CuAl (I4_1/amd) by DFT-r2SCAN → volume of the unit cell 105.4 Å³, number of formula units Z 4
NaRuWO6 (R3) by r2SCAN+rVV10 → volume of the unit cell (hexagonal axes) 319.1 Å³, number of atoms in the cell 27
GaAlP2 (R3m) by PET-OMAD-S (machine-learned potential) → volume of the unit cell (hexagonal axes) 243.5 Å³, number of formula units Z 3
Bi2CoO5 (Cmc2_1) by r2SCAN+U+rVV10 → volume of the unit cell (Z = 4) 459.2 Å³
V2ZnSi3 (P4/mmm) by DFT-r2SCAN → volume of the unit cell 1006 Å³, number of atoms in the cell 78
TiV6Ga (Amm2) by DFT-r2SCAN → volume of the unit cell 225.9 Å³, number of atoms in the cell 16
InTe (P63/mmc) by DFT (LDA) → volume of the unit cell 116.3 Å³, number of atoms in the cell 4
RuCo2IrRh2Al6 (Pmm2) by DFT-HSE06 → volume of the unit cell (12 atoms) 150.1 Å³
Zr2TiGeO8 (Imm2) by rigid-ion Morse (force field) → volume of the unit cell (Z = 2) 274.5 Å³
MnCo5P (P4/mmm) by DFT-PBEsol → volume of the unit cell 73.64 Å³, number of formula units Z 1, volume per atom 10.52 Å³
Mg3WO6 (R-3) by r2SCANh → volume of the unit cell (hexagonal axes, Z = 6) 648.6 Å³
Bi8As8O23 (P1) by r2SCAN+rVV10 → volume of the unit cell 593.2 Å³, number of atoms in the cell 39, volume per atom 15.21 Å³